First-principles data

Within r²SCAN, V8Al4C3N [P-3m1] is found to have a V 3d contribution to N(E_F) in states per eV per V atom of 1.06, an Al 3p contribution to N(E_F) in states per eV per Al atom of 0.089, a C 2p contribution to N(E_F) in states per eV per C atom of 0.043 and a N 2p contribution to N(E_F) in states per eV per N atom of 0.059.

Within GGA-PBEsol, InAlSe2 [I-42d] (at 0.5 GPa) is found to have an atomic volume of 25.8 Å³/atom.

Within r²SCAN, Ca4MgAl3 [Pbcm] is found to have a smallest aluminum–aluminum separation d_min of 2.73 Å, a nearest-neighbour Mg–Al distance of 2.82 Å and a nearest-neighbour Ca–Al distance of 3.15 Å.

Within r2SCAN+rVV10, CsErS2 [P63/mmc] (remark: without LO-TO splitting) is found to have a highest-frequency Γ mode without LO–TO splitting of 294 cm-1.

TaVMo2 [P4/mmm] was studied in r²SCAN, where its mean atoms-in-molecules (AIM) basin volume for Ta equals 15.2 Å³, its mean atoms-in-molecules (AIM) basin volume for V equals 11.1 Å³ and its mean atoms-in-molecules (AIM) basin volume for Mo equals 17.9 Å³.

WB6 [P63/mmc] was studied in r²SCAN, where its atomic volume equals 7.9 Å³/atom.

Within HSE06, double perovskite La2FeCoO6 [R-3] is found to have a computed energy gap of 3.08 eV.

Cr2FeNi [Pmmm] was studied in r²SCAN, where its atomic volume equals 12.4 Å³/atom.

Within r²SCAN, 27H-SiC [P3m1] (remark: signs depend on the cell's orientation) is found to have an electronic contribution to the electro-optic coefficient r51 of 0.52 pm/V, an electronic contribution to the electro-optic coefficient r13 of 0.54 pm/V, an electronic contribution to the electro-optic coefficient r33 of -0.89 pm/V and an electronic contribution to the electro-optic coefficient r22 of 0.08 pm/V.

Within r2SCAN+rVV10, the PdTe5(10-1) surface [P2/m] is found to have a γ_surf of 0.43 J m-2.

Within r²SCAN, Fe7Ge4 [Cmcm] is found to have a number of electrons in occupied 3d states per Fe atom of 6.8, a barycentre of the filled part of the Fe 3d band referenced to the Fermi energy of -2.87 eV, a number of electrons in occupied 4s states per Ge atom of 1.5, a barycentre of the filled part of the Ge 4s band referenced to the Fermi energy of -9.81 eV, a number of electrons in occupied 4p states per Ge atom of 3.2 and a barycentre of the filled part of the Ge 4p band referenced to the Fermi energy of -4.39 eV.

Al3PAsSb [C222] was studied in PET-OMat-S (machine-learned potential), where its lowest zone-center optical phonon frequency (negative if imaginary) equals 73.19 cm-1, its orientation-averaged phonon thermal conductivity at 300 K equals 21.38 W/mK and its directionally averaged lattice thermal conductivity at 300 K without isotope scattering equals 21.66 W/mK.

Within HSE12, Hg4Se3S [Cm] (remark: doubtful: it includes the strain energy of another functional's geometry) is found to have a ΔE vs. Pm order of 0.073 meV atom⁻¹.

The point defect V_Ca in Ca5(BO3)3F [Cm] (Wyckoff 4b, (x, y, z) = (0.11, 0.38, 0.29)) was studied in r2SCAN with HSE06 band edges, where its no-phonon line energy for electron trapping by the defect in charge state -1 equals 4.11 eV, its Franck-Condon shift d_FC for capture of an electron by a center of charge -1 equals 1.56 eV, its mean phonon energy E_ph for capture of an electron by the -1 charge state equals 81 meV, its classical barrier height E_b for radiationless electron capture at defect charge -1 equals 1.04 eV, its emission maximum assuming radiative electron capture by a center of charge -1 equals 2.55 eV and its 300 K emission peak width (FWHM) for capture of a CBM electron by the -1 charge state equals 0.87 eV.

Nb4Rh4As3P [Pm] was studied in r²SCAN, where its atomic volume equals 15.1 Å³/atom.

NdIr2B2 [Fddd] was studied in r²SCAN, where its linear thermal expansion coefficient α_a at 300 K equals 10.2 ppm/K, its coefficient of linear thermal expansion (CLTE) parallel to b at 300 K equals 4.4 ppm/K and its axial thermal expansivity α_c at 300 K equals 2.9 ppm/K.

The point defect N_O in AgMoO2(PO4) [P21/c] (at (0.04, 0.16, 0.76), Wyckoff 4e, for the growth condition that minimizes the defect's E_f) was studied in r2SCAN with HSE06 band edges, where its formation energy E_f of the defect with charge -1 for a Fermi level at the top of the valence band equals 5.00 eV.

Within r²SCAN, HoAuSn [F-43m] (remark: without LO-TO splitting) is found to have a highest-frequency Γ mode without LO–TO splitting of 138 cm-1.

Within r2SCAN+rVV10, the (10-10) surface of PdTe2 [P-3m1] (ending in Te over Pd) is found to have a perpendicular relaxation of the outermost tellurium atoms away from the slab's central plane of -0.02 Å.

Pd3AgAu3 [P63/m] was studied in r²SCAN, where its Pd 4d contribution to N(E_F) in states per eV per Pd atom equals 0.42, its Ag 4d contribution to N(E_F) in states per eV per Ag atom equals 0.060 and its Au 5d contribution to N(E_F) in states per eV per Au atom equals 0.10.

The (023) surface of Ti4GaN2 [Cmcm] was studied in r²SCAN, where its γ_surf equals 2.12 J m-2.

Within r2SCAN+rVV10, beta-SeO2 [Pmc21] (T/K = 300) is found to have a cutoff frequency for 90% of the phonon heat transport of 550 cm-1.

Within r2SCAN+rVV10, La3TiSe6 [Cmc21] is found to have a magnetic polarization J of 0.040 T.

Th4Pt3Au [Imm2] was studied in r²SCAN, where its mean atoms-in-molecules (AIM) basin volume for Th equals 22.5 Å³, its mean atoms-in-molecules (AIM) basin volume for Pt equals 27.7 Å³ and its mean atoms-in-molecules (AIM) basin volume for Au equals 28.1 Å³.